Computed values

## C<sub>2</sub>MoV in P6<sub>3</sub>/mmc
DFT (LDA) results
heat of formation: -0.23 eV atom⁻¹

## BaF<sub>2</sub>HLaO in P2<sub>1</sub>/m
r2SCAN+rVV10 results
heat of formation: -3.28 eV atom⁻¹

## BrF<sub>2</sub>HgRb in P2<sub>1</sub>/m
DFT (r2SCAN) results
heat of formation: -1.85 eV atom⁻¹

## CoHg<sub>2</sub>MgTe<sub>4</sub> in I-42m
DFT (r2SCAN) results
heat of formation: -0.35 eV atom⁻¹

## C<sub>2</sub>LiMgO<sub>3</sub>TaTi<sub>2</sub> in P6<sub>3</sub>mc
DFT (r2SCAN) results
heat of formation: -2.06 eV atom⁻¹

## Ra3MnTa2O9 in P-3m1
r2SCAN+U results
heat of formation: -3.17 eV atom⁻¹

## rock salt zirconium nitride in Fm-3m
PET-MAD (a learned potential that was trained on r2SCAN), at its own relaxed structure and not DFT's results
heat of formation: -1.95 eV atom⁻¹
lab value: formation enthalpy = -87 kcal/mol (298 K)

## GdNi in Cmcm
DFT (r2SCAN) results
heat of formation: -0.32 eV atom⁻¹
lab value: formation enthalpy = -60 kJ/mol (298 K, high temperature calorimetry)

## AgHgKS<sub>2</sub> in C2/m
DFT (r2SCAN) results
heat of formation: -0.58 eV atom⁻¹

## Nb<sub>6</sub>PdTa in Pm-3
hybrid DFT (HSE06) results
heat of formation: -0.09 eV atom⁻¹

## Au<sub>3</sub>GaMg<sub>4</sub> in R-3m
hybrid DFT (HSE06) results
remark: doubtful: it includes the strain energy of another functional's geometry
heat of formation: -0.47 eV atom⁻¹

## Hf<sub>2</sub>N<sub>6</sub>ScTi<sub>3</sub> in C2/m
DFT (r2SCAN) results
heat of formation: -1.97 eV atom⁻¹